DFT-r2SCAN predicts that GaAlN2 (R3m) has a ΔHf of -1.12 eV per atom.
DFT-r2SCAN predicts that Mg5ZnO6 (P-3m1, #164) has a ΔHf of -2.73 eV per atom.
r2SCAN+rVV10 gives Mg2Fe2Se5 (P21/m) a ΔHf of -0.79 eV per atom.
DFT-r2SCAN predicts that Cs2KGa9 (I-4m2, #119) has a ΔHf of -0.23 eV per atom.
r2SCAN+rVV10 predicts that Rb2LiBaCl5 (Cmc21) has a ΔHf of -2.49 eV per atom.
r2SCAN+SOC predicts that Zn2ScPd2 (C2/m, #12) has a ΔHf of -0.65 eV per atom.
rVV10 gives C2H3N5O2 (P212121, #19) a ΔHf of 0.03 eV per atom.
optB86b-vdW gives γ-tungsten oxide (W18O49) a ΔHf of -2.28 eV per atom. Measurements on it find a formation enthalpy of -13800 kJ/mol (monoclinic).
r2SCAN+rVV10 predicts that NaBNH5 (Pbca) has a ΔHf of -0.42 eV per atom.
DFT-r2SCAN gives SrIr5Ge3 (P21/m, #11) a ΔHf of -0.43 eV per atom.
DFT-r2SCAN gives Sc2PdGe2 (P4/mbm, #127) a ΔHf of -0.92 eV per atom.
DFT-PBEsol predicts that TiSnS4 (P2221, #17) has a ΔHf of -0.68 eV per atom.